* Ga<sub>8</sub>Rh<sub>7</sub> [R-3m, no. 166]: r2SCAN cell volume (hexagonal axes) 637.6 Å³, number of atoms in the cell 45
* IrNiMg<sub>2</sub> [Fm-3m, no. 225]: PBEsol cell volume 226.8 Å³, number of formula units Z 4, volume per atom 14.17 Å³
* PtCa<sub>2</sub>Li<sub>3</sub>O<sub>6</sub> [C2/m, no. 12]: r2SCAN cell volume 269.5 Å³, number of formula units Z 2, volume per atom 11.23 Å³
* Ga<sub>4</sub>Rh<sub>4</sub>Ca<sub>3</sub> [I-43m, no. 217]: r2SCAN cell volume 437.6 Å³, number of atoms in the cell 22, volume per atom 19.89 Å³
* AlCo<sub>6</sub>Fe<sub>5</sub> [I4/mmm, no. 139]: r2SCAN cell volume (24 atoms) 273.6 Å³
* ZnNdPO [R-3m, no. 166]: r2SCAN cell volume (hexagonal axes, 24 atoms) 427.0 Å³, volume per atom 17.79 Å³
* K<sub>3</sub>I<sub>2</sub>Br [P-3m1, no. 164]: r²SCAN+rVV10 cell volume 241.0 Å³, number of formula units Z 1
* Th<sub>2</sub>C<sub>2</sub>As [C2/c, no. 15]: r2SCAN cell volume (Z = 4) 409.4 Å³
* SmAuBi2 [P4/nmm]: r²SCAN+rVV10 cell volume 210.2 Å³, number of formula units Z 2, volume per atom 26.27 Å³
* Ge2CSn3Si2 [Cm]: GFN1-xTB (tight binding) cell volume (Z = 2) 351.6 Å³
* Zn<sub>2</sub>CdS<sub>3</sub> [Cmc2<sub>1</sub>, no. 36]: r2SCAN cell volume 513.3 Å³, number of formula units Z 4
* AlInO2 [I4mm]: HISS cell volume (8 atoms) 118.2 Å³
* MgCa<sub>3</sub>Si<sub>6</sub> [Pm, no. 6]: HISS cell volume 243.9 Å³, number of atoms in the cell 10
* YScHf2O7 [C2]: PBEsol cell volume (Z = 2) 330.8 Å³
* ZnYSn2 [I4/mmm]: r²SCAN+D3(BJ)+SOC cell volume (Z = 2) 181.6 Å³
* Sn<sub>2</sub>NF<sub>4</sub>I [Pmmm, no. 47]: LDA cell volume 176.4 Å³, number of formula units Z 1
* Ni<sub>3</sub>Cu<sub>2</sub>Ag<sub>4</sub> [Cm, no. 8]: r2SCAN cell volume (18 atoms) 247.1 Å³, volume per atom 13.73 Å³
* HgSiN2 [P3m1]: r2SCAN cell volume (Z = 1) 49.24 Å³
* ordered Hf<sub>0.5</sub>Zr<sub>0.5</sub>O<sub>2</sub> [R-3m, no. 166]: MACE-MPA-0 (machine-learned potential) cell volume (hexagonal axes) 401.8 Å³, number of atoms in the cell 36, volume per atom 11.16 Å³
* Au<sub>6</sub>Ag<sub>3</sub>Pd<sub>2</sub> [C2/m, no. 12]: r2SCAN cell volume (22 atoms) 372.2 Å³
* Cu<sub>4</sub>Na<sub>3</sub>KS<sub>4</sub> [C2/m, no. 12]: PBEsol cell volume 444.8 Å³, number of formula units Z 2
* NiMn3Am4O12 [P-1]: r²SCAN+U cell volume 231.0 Å³, number of atoms in the cell 20, volume per atom 11.55 Å³
* Ni<sub>2</sub>GeSi [P2<sub>1</sub>/c, no. 14]: r2SCAN cell volume 201.6 Å³, number of formula units Z 4
* CuMoNbTi [F-43m, no. 216]: TM cell volume (16 atoms) 246.3 Å³